formula & symmetry & case & method & result \\
\hline
cubic TiFeRuAl & No. 216 & - & r²SCAN & atomic volume 13.4 Å³ per atom \\
rhombohedral MgZnS2 & No. 160 & p-type conduction & HSE06 with spin–orbit coupling & peak relaxation-time-normalized power factor at 300 K 17 ×10¹⁰ W/(m K² s); peak relaxation-time-normalized power factor at 600 K 48 ×10¹⁰ W/(m K² s); peak relaxation-time-normalized power factor at 900 K 78 ×10¹⁰ W/(m K² s) \\
tetragonal MgHgSn2P4 & No. 82 & europium dopant on a mercury site & r²SCAN+rVV10 with HSE06 band edges & zero-phonon line for electron capture in charge state +1 0.94 eV; lattice relaxation energy for electron capture by the +1 charge state 0.06 eV; luminescence peak if a centre of charge +1 captures an electron radiatively 0.88 eV; full width at half maximum of the emission band at 300 K for electron capture at charge +1 0.13 eV \\
monoclinic CsAsP2Se7 & No. 5 & - & r²SCAN+rVV10 & effective mass of electrons 0.49 mₑ \\
orthorhombic V2B3 & No. 63 & +2% biaxial strain in the (001) plane, other dimensions held & r²SCAN & DOS within ~0.2 eV of E_F 0.403 states/eV per atom; total energy per atom referenced to zero strain 14.49 meV atom⁻¹; mean biaxial stress (tension positive) 13.38 GPa \\
hexagonal NdNiP & No. 194 & - & r²SCAN & Nd 5d orbital occupancy per atom 2.2; occupied Nd 5d band center relative to the Fermi level -2.77 eV; Ni 3d orbital occupancy per atom 8.9; occupied Ni 3d band center relative to the Fermi level -1.92 eV; P 3p orbital occupancy per atom 3.9; occupied P 3p band center relative to the Fermi level -3.66 eV \\
Ca7Mo4O19 & C2/m & - & HSE & atomic volume 12.1 Å³ per atom \\
orthorhombic K2Li14Zr3O14 & No. 71 & - & r²SCAN & bulk modulus 89 GPa \\
orthorhombic ZrBeHg & No. 63 & - & r²SCAN & N(E_F) 0.37 per eV per atom \\
L21 Ir2MnGa & - & - & r²SCAN & N(E_F) 0.43 per eV per atom \\
triclinic Am2(C2O4)3·6H2O & No. 2 & - & r²SCAN+rVV10 & formation energy -1.46 eV/atom \\
defect chalcopyrite HgIn2Te4 & - & - & r²SCAN+rVV10 & 298 K rms displacement ⟨u_c²⟩^(1/2) of mercury atoms 0.162 Å; √⟨u_⊥c²⟩ of Hg at 298 K 0.161 Å; 298 K rms displacement ⟨u_c²⟩^(1/2) of indium atoms 0.129 Å; √⟨u_⊥c²⟩ of In at 298 K 0.136 Å; 298 K rms displacement ⟨u_c²⟩^(1/2) of tellurium atoms 0.128 Å; √⟨u_⊥c²⟩ of Te at 298 K 0.130 Å \\